{"compound": "Nd2O3", "space_group": "P-3m1", "method": "DFT-r2SCAN", "electronic permittivity by r2SCAN": 4.39}
{"compound": "Mo3Mn3C", "space_group": "Fd-3m", "system": "u: 6.4, double counting: fixed, bands: r2scan, kelvin: 600", "method": "r²SCAN+DMFT at 600 K with U = 6.4 eV and a fixed double counting", "magnetic ions' share of the states at the poorer edge of the gap by DMFT, taken as 0 if there is no gap or a wide band sets it [%]": 0.00}
{"compound": "Sc2Pd2Au", "space_group": "C2/c", "method": "DFT-r2SCAN", "volume [Å³ per atom]": 18}
{"compound": "Zr2Ni6Cu", "space_group": "C2/m", "system": "(20-1) surface plane, NSP calculation", "method": "DFT-r2SCAN", "work function [eV]": 4.2}
{"compound": "C6H16O14", "space_group": "P-1", "system": "at 0.5 GPa", "method": "G0W0+BSE", "binding energy of the lowest direct exciton [eV]": 1.210, "refractive index at 589 nm with excitons": 1.609}
{"compound": "ZrPd8In2", "space_group": "C2/m", "method": "DFT-r2SCAN", "reflectance (450 nm) [%]": 57, "reflectance (550 nm) [%]": 55, "reflectance (633 nm) [%]": 56, "reflectance (650 nm) [%]": 56}
{"compound": "MnRuO3(SO4)", "space_group": "P-1", "method": "r²SCAN+U+rVV10", "remark": "the magnetic order is undecided", "net magnetic moment [μB per atom]": 0.2}
{"compound": "Ba2Sr6Au", "space_group": "Fm-3m", "method": "DFT-r2SCAN", "magnetisation [T]": 0.006}
{"compound": "a-BCN (atomic ratio B:C:N = 55:28:17, mass density 2.530 g cm⁻³)", "method": "r²SCAN+rVV10", "remark": "a learned potential made the glass", "Cahill-Pohl minimum thermal conductivity at 300 K [W/(m K)]": 1.9, "Cahill-Pohl minimum thermal conductivity at high temperature [W/(m K)]": 3.8, "longitudinal speed of sound [km/s]": 12.3, "transverse speed of sound [km/s]": 7.18}
{"compound": "MnRhZn", "space_group": "Cm", "method": "DFT-r2SCAN", "resistivity times mean free path along worst axis [×10⁻¹⁶ Ω m²]": 39.4}
{"compound": "Pd5CuIn4", "space_group": "P4/mmm", "system": "(110) surface plane, 6.8 Å thick film", "method": "PET-MAD-S 1.6 (machine-learned potential)", "surface energy [J/m²]": 0.9}
{"compound": "Mn2CuAl3", "space_group": "C2/m", "system": "double counting: fixed, bands: r2scan, kelvin: 600", "method": "r²SCAN+DMFT at 600 K with a fixed double counting, paramagnetic", "paramagnet's gap by DMFT [eV]": 0.0, "paramagnet's largest lasting local moment along one axis by DMFT [μB]": 1.98, "largest instantaneous local moment along one axis by DMFT [μB]": 2.59}
{"compound": "Nb3TeI7", "space_group": "P3m1", "method": "r²SCAN and r²SCAN+rVV10", "highest polar longitudinal frequency [cm-1]": 274}
{"compound": "CsMnH3", "space_group": "P63/mmc", "method": "DFT-r2SCAN", "hole mass (in the ab plane) [m_e]": 7.3, "hole mass (along c) [m_e]": 3.5}
{"compound": "Sc5Nb", "space_group": "Cmmm", "method": "DFT-r2SCAN", "mean spins within spheres (Nb) [μB]": 0.17}
{"compound": "Y2Pd6B", "space_group": "R-3m", "method": "DFT-r2SCAN", "interband ε2 (0.5 eV)": 41, "interband ε2 (0.75 eV)": 57, "interband ε2 (1 eV)": 26, "interband ε2 (1.25 eV)": 18, "interband ε2 (1.5 eV)": 17, "interband ε2 (2 eV)": 22}
{"compound": "FeV3N4", "space_group": "P63/mmc", "system": "(10-18) surface plane", "method": "DFT-r2SCAN", "surface energy [J/m²]": 2.6}
{"compound": "SiBr4", "space_group": "I-42m", "system": "under 4 GPa pressure", "method": "HSE06+D3", "lattice constant a [Å]": 5.194, "lattice constant c [Å]": 10.04, "density [g/cm³]": 4.263, "mean distance to the nearest neighbour [Å]": 2.173, "shortest distance from Br to its first shell of neighbours [Å]": 2.173, "longest distance from Br to its first shell of neighbours [Å]": 2.173, "observed": "SiBr4 (phase not stated) at ambient pressure: density = 3.292 g/cm³ (202 K)"}
{"compound": "ferroelectric orthorhombic HfO2(210) covered by PtCoO2(0001)", "method": "r²SCAN+rVV10", "remark": "this method failed a lab check: work of separation", "work of separation [J/m²]": 2.73}
{"compound": "MnTiVSe4", "space_group": "Cm", "method": "r²SCAN+U and PBEsol+U", "static dielectric constant": 34}
{"compound": "ThTi2O6", "space_group": "C2/c", "method": "DFT-r2SCAN", "shear modulus [GPa]": 73, "Young's modulus [GPa]": 193}
{"compound": "Sr2ScTaO6", "space_group": "I4/m", "method": "DFT-r2SCAN", "density [g/cm³]": 6.305, "mean distance to the nearest neighbour [Å]": 2.121, "lattice constant a [Å]": 5.667, "lattice constant c [Å]": 8.155, "mean distance from the Ta site to its 6 nearest neighbours [Å]": 1.986}
{"compound": "Rb3FeO3", "space_group": "C2/m", "method": "r²SCAN+U", "bulk modulus [GPa]": 39}
{"compound": "CdBr2 on SbI3", "method": "r²SCAN+rVV10 with HSE06 band edges", "electron barrier from the lower sheet into the upper [eV]": 0.501}